DFT results

[r2SCAN with HSE06 band edges] indium gallium zinc oxide [R3m], Bi-for-In substitution (remark: further charges may be stable): no-phonon line energy for electron trapping by the defect in charge state +2 = 1.59 eV, Franck–Condon relaxation energy on electron trapping by the +2 charge state = 0.90 eV, mean phonon energy of the q → q − 1 electron-capture transition with q = +2 = 61 meV, lower-bound Huang-Rhys factor for capture of an electron by the defect with charge +2 = 14.6, classical barrier for nonradiative electron capture in the +2 charge state = 0.13 eV, free-to-bound emission peak (radiative electron capture, initial q = +2) = 0.69 eV
[r2SCAN+rVV10 with HSE06 band edges] FeOCl-type titanium nitride bromide, N self-interstitial, in equilibrium with the host's decomposition products (remark: further charges may be stable): defect formation energy at the valence band maximum (q = +3) = 0.18 eV, defect formation energy at the valence band maximum (q = +2) = 1.64 eV, defect formation energy at the valence band maximum (q = +1) = 2.57 eV, defect formation energy at the valence band maximum (q = 0) = 3.51 eV, defect formation energy at the valence band maximum (q = -1) = 4.52 eV
[HSE] Ce3MnAlS7 [P63]: calculated bandgap = 3.04 eV
[PET-OMAD-S (machine-learned potential)] TiHfN2 [R-3m], (11-20) slab, 6.2 Å thick film: surface energy per unit area = 2.91 J/m^2
[optB88-vdW] Zn3Hg2S4Se [I-4m2], neutral Se-on-Hg antisite, pure-element reservoirs, 30-atom supercell (remark: doubtful: it includes the strain energy of another functional's geometry): formation enthalpy = 2.39 eV
[r²SCAN] Y3PtIn3Si2 [P-62m]: interband contribution to ε_2 at 0.5 eV = 23, interband contribution to ε_2 at 0.75 eV = 12, interband contribution to ε_2 at 1 eV = 13, interband contribution to ε_2 at 1.25 eV = 21, interband contribution to ε_2 at 1.5 eV = 20, interband contribution to ε_2 at 2 eV = 21
[r²SCAN] Al16Ir7Nb6 [Fm-3m]: interband contribution to ε_2 at 0.5 eV = 34, interband contribution to ε_2 at 0.75 eV = 43, interband contribution to ε_2 at 1 eV = 19, interband contribution to ε_2 at 1.25 eV = 20, interband contribution to ε_2 at 1.5 eV = 24, interband contribution to ε_2 at 2 eV = 24
[r²SCAN] HfGa2-type Al2Ti: 300 K resistivity of 8-nm-wide square nanowires calculated with the r²SCAN functional = 32.4 μΩ cm
[r2SCAN+rVV10] ScPSe2S2 [P-1], 600 K: lattice thermal conductivity κ_L of an individual 100 nm crystallite along the a axis = 1.5 W/(m·K), κ_L along b in a single 100 nm grain = 1.0 W/(m·K), lattice thermal conductivity along the c axis within a single 100 nm grain = 0.38 W/(m·K)
[r²SCAN] Ir3Co3Nb2 [P-6m2]: electronic density of states N(E_F) with SO coupling = 0.49 per eV per atom, atomisation energy per atom including spin-orbit effects = 6.10 eV/atom
[r²SCAN] Ga3ZnNi2La2 [Cmmm]: C44 = 37.4 GPa, C55 = 20.0 GPa, C66 = 49.5 GPa
[r²SCAN] V11Pt [Immm]: interband contribution to ε_2 at 3 eV = 24, interband contribution to ε_2 at 5 eV = 7.9